Calculated properties

* La5SbTe4 (space group I4/m): r2SCAN, intrinsic part, bands filled at 300 K r2SCAN SHC -53 ħ/e S/cm, collinear spin Hall conductivity from r2SCAN with spins parallel to the spin current 11 ħ/e S/cm
* Au5Ba (space group P6/mmm): r2SCAN, intrinsic part, bands filled at 300 K r2SCAN SHC 491 ħ/e S/cm, collinear spin Hall conductivity from r2SCAN with spins parallel to the spin current 27 ħ/e S/cm